## Zn8MgCa3 (R3m)
DFT (r2SCAN) results
average volume of calcium atoms by Bader partitioning: 14.2 Å^3
average volume of magnesium atoms by Bader partitioning: 8.4 Å^3
average volume of zinc atoms by Bader partitioning: 21.8 Å^3

## stannite CuZn2InS4 (I-42m)
DFT (r2SCAN) results
average volume of copper atoms by Bader partitioning: 14.1 Å^3
average volume of zinc atoms by Bader partitioning: 13.3 Å^3
average volume of indium atoms by Bader partitioning: 18.4 Å^3
average volume of sulfur atoms by Bader partitioning: 26.0 Å^3

## PaCrSiO6 (P-31c)
r2SCAN+U results
average volume of chromium atoms by Bader partitioning: 8.3 Å^3
average volume of protactinium atoms by Bader partitioning: 15.2 Å^3
average volume of silicon atoms by Bader partitioning: 2.6 Å^3
average volume of oxygen atoms by Bader partitioning: 11.6 Å^3

## Zn3MgSr2Ge4 (P-4m2)
DFT (r2SCAN) results
average volume of strontium atoms by Bader partitioning: 19.2 Å^3
average volume of magnesium atoms by Bader partitioning: 6.7 Å^3
average volume of zinc atoms by Bader partitioning: 17.6 Å^3
average volume of germanium atoms by Bader partitioning: 27.8 Å^3

## Ru3CaB2 (P6/mmm)
DFT (r2SCAN) results
average volume of calcium atoms by Bader partitioning: 12.3 Å^3
average volume of ruthenium atoms by Bader partitioning: 16.8 Å^3
average volume of boron atoms by Bader partitioning: 8.1 Å^3

## Ga5Cu6Ca3 (Immm)
DFT (r2SCAN) results
average volume of calcium atoms by Bader partitioning: 13.2 Å^3
average volume of copper atoms by Bader partitioning: 16.2 Å^3
average volume of gallium atoms by Bader partitioning: 19.9 Å^3

## Cu2In2Te3S (C2)
r2SCAN+rVV10 results
average volume of copper atoms by Bader partitioning: 16.3 Å^3
average volume of indium atoms by Bader partitioning: 23.0 Å^3
average volume of tellurium atoms by Bader partitioning: 37.8 Å^3
average volume of sulfur atoms by Bader partitioning: 26.8 Å^3

## CdK6O4 (P6_3mc)
DFT (r2SCAN) results
average volume of potassium atoms by Bader partitioning: 19.8 Å^3
average volume of cadmium atoms by Bader partitioning: 16.5 Å^3
average volume of oxygen atoms by Bader partitioning: 19.4 Å^3

## ZnAg4Pd5 (P4/mmm)
DFT (r2SCAN) results
average volume of palladium atoms by Bader partitioning: 16.5 Å^3
average volume of silver atoms by Bader partitioning: 15.8 Å^3
average volume of zinc atoms by Bader partitioning: 10.6 Å^3

## MnBaSi2S6 (C2/c)
DFT (r2SCAN) results
average volume of barium atoms by Bader partitioning: 25.8 Å^3
average volume of manganese atoms by Bader partitioning: 12.3 Å^3
average volume of silicon atoms by Bader partitioning: 6.0 Å^3
average volume of sulfur atoms by Bader partitioning: 29.5 Å^3

## AlNiFeMn (F-43m)
DFT (r2SCAN) results
average volume of manganese atoms by Bader partitioning: 10.9 Å^3
average volume of iron atoms by Bader partitioning: 14.9 Å^3
average volume of nickel atoms by Bader partitioning: 15.2 Å^3
average volume of aluminum atoms by Bader partitioning: 6.2 Å^3

## Nb3Rh4In (Pmma)
DFT (r2SCAN) results
average volume of niobium atoms by Bader partitioning: 13.6 Å^3
average volume of rhodium atoms by Bader partitioning: 17.7 Å^3
average volume of indium atoms by Bader partitioning: 15.3 Å^3